{"compound": "FeVO₄·H₂O", "space_group": "No. 2", "method": "r2SCAN+U", "conduction-band effective mass at 12° from [011] [m0]": 11, "conduction-band effective mass at 3° from [011̄] [m0]": 15}
{"compound": "LiBa3Ir2O9", "space_group": "P63/mmc", "method": "DFT (r2SCAN)", "ab-plane effective electron mass [m0]": 3.4, "me*[001] [m0]": 13}